{"formula": "hafnium diantimonide", "sg": "P4/nmm, no. 129", "xc": "vdW-DF-cx", "unit-cell volume [Å³]": 142.1, "number of atoms in the cell": 6}
{"formula": "C11H9ClN2O4", "sg": "P-1, no. 2", "xc": "r2SCAN+rVV10", "conventional cell volume [Å³]": 538.4, "number of formula units Z": 2}
{"formula": "gallium iridium selenide (GaIrSe)", "sg": "Pmn21, no. 31", "xc": "r2SCAN", "cell volume [Å³]": 106.1, "number of atoms in the cell": 6, "volume per atom [Å³]": 17.68}
{"formula": "scheelite-type zirconium germanate", "xc": "rigid-ion Morse (force field)", "volume of the conventional unit cell [Å³]": 252.9, "number of atoms in the cell": 24, "volume per atom [Å³]": 10.54}
{"formula": "LiCaZnSiC6", "sg": "P-3m1, no. 164", "xc": "r2SCAN", "unit cell volume [Å³]": 241.8, "number of formula units Z": 2, "volume per atom [Å³]": 12.09}
{"formula": "yttrium gallium sulfide (Y6Ga2S)", "sg": "P21/c, no. 14", "xc": "r2SCAN", "unit cell volume (Z = 2) [Å³]": 487.6}
{"formula": "V-Pd-Au compound VPdAu", "sg": "C2/c, no. 15", "xc": "PBEsol", "conventional cell volume [Å³]": 175.3, "number of atoms in the cell": 12, "volume per atom [Å³]": 14.61}
{"formula": "In4Ga2NSb5", "sg": "P3m1, no. 156", "xc": "PBEsol", "conventional cell volume [Å³]": 350.4, "number of atoms in the cell": 12, "volume per atom [Å³]": 29.20}
{"formula": "SnGe2Si2", "sg": "Imm2", "xc": "GFN1-xTB (tight binding)", "unit cell volume [Å³]": 494.5, "number of atoms in the cell": 20, "volume per atom [Å³]": 24.72}
{"formula": "zirconium aluminum nitride (Zr2AlN)", "sg": "P63/mmc, no. 194", "xc": "r2SCAN+rVV10", "volume of the unit cell [Å³]": 130.5, "number of formula units Z": 2}
{"formula": "TiRu3P2", "sg": "Pmc21", "xc": "r2SCAN", "unit cell volume [Å³]": 160.7, "number of atoms in the cell": 12}
{"formula": "Ga5AlN4Sb2", "sg": "Pmm2", "xc": "PBEsol", "cell volume V [Å³]": 184.4, "number of formula units Z": 1, "volume per atom [Å³]": 15.37}
{"formula": "Ru16Ge7Si9", "sg": "R3", "xc": "r2SCAN", "cell volume (hexagonal axes) [Å³]": 1304, "number of formula units Z": 3}
{"formula": "Ca-In compound Ca2In", "sg": "Pnma, no. 62", "xc": "r2SCAN", "conventional cell volume (12 atoms) [Å³]": 385.4, "volume per atom [Å³]": 32.12}
{"formula": "CuAlSeTe", "sg": "I212121, no. 24", "xc": "r2SCAN", "volume of the unit cell (Z = 4) [Å³]": 391.1}
{"formula": "sodium calcium phosphide (Na4CaP2)", "sg": "R-3m, no. 166", "xc": "r2SCAN", "volume of the conventional unit cell (hexagonal axes, 21 atoms) [Å³]": 470.8}
{"formula": "CuGaSnS4", "sg": "I-4", "xc": "HSE06", "unit cell volume [Å³]": 310.4, "number of formula units Z": 2}
{"formula": "Ag-Cu-Zn compound AgCu3Zn4", "sg": "P4/mmm, no. 123", "xc": "r2SCAN+D3(BJ)", "unit cell volume (8 atoms) [Å³]": 103.5}
{"formula": "MgPbSn4Se5S", "sg": "Pm, no. 6", "xc": "MACE-MPA-0 (machine-learned potential)", "volume of the conventional unit cell (12 atoms) [Å³]": 326.9}
{"formula": "bct tin", "sg": "I4/mmm, no. 139", "xc": "PBE+D3", "unit cell volume (2 atoms) [Å³]": 55.68}
{"formula": "aluminum arsenide", "xc": "PBE", "unit cell volume [Å³]": 188.0, "number of atoms in the cell": 8}
{"formula": "cadmium magnesium zinc telluride (CdMgZnTe3)", "sg": "Cm, no. 8", "xc": "PBEsol", "unit cell volume (12 atoms) [Å³]": 380.5, "volume per atom [Å³]": 31.71}
{"formula": "TeOF2", "sg": "Pca21, no. 29", "xc": "PET-OMAD-S+D3(BJ) (machine-learned potential)", "unit cell volume [Å³]": 247.0, "number of atoms in the cell": 16}
{"formula": "Sc-Zr-Ag compound Sc3Zr2Ag", "sg": "P4/mmm, no. 123", "xc": "r2SCAN", "cell volume [Å³]": 135.1, "number of formula units Z": 1, "volume per atom [Å³]": 22.51}
{"formula": "RuO2", "sg": "P42/mnm", "xc": "HSE06", "conventional cell volume [Å³]": 62.58, "number of atoms in the cell": 6}
{"formula": "InGaN2", "sg": "R3m", "xc": "PBEsol", "cell volume V (hexagonal axes) [Å³]": 160.3, "number of formula units Z": 3}
{"formula": "L12 Mn3Ge", "sg": "Pm-3m", "xc": "PET-OMat-S (machine-learned potential)", "cell volume V [Å³]": 48.87, "number of formula units Z": 1}
{"formula": "barium lead sulfide (Ba3PbS4)", "sg": "Pm-3m, no. 221", "xc": "MACE-MPA-0 (machine-learned potential)", "cell volume V [Å³]": 255.9, "number of formula units Z": 1}
{"formula": "barium copper sulfur fluoride", "sg": "P4/nmm, no. 129", "xc": "PBE", "unit cell volume (Z = 2) [Å³]": 154.9}
{"formula": "zinc vanadium selenide (ZnV2Se4)", "sg": "C2/m, no. 12", "xc": "PBEsol", "unit cell volume [Å³]": 249.0, "number of formula units Z": 2, "volume per atom [Å³]": 17.79}
{"formula": "zirconium titanium silver nitride (ZrTi2AgN)", "sg": "P4/mmm, no. 123", "xc": "r2SCAN+D3(BJ)+SOC", "volume of the unit cell (Z = 1) [Å³]": 75.57}
{"formula": "Nb-Pt-Cu compound NbPt6Cu5", "sg": "Cmmm, no. 65", "xc": "r2SCAN", "cell volume V [Å³]": 335.0, "number of atoms in the cell": 24}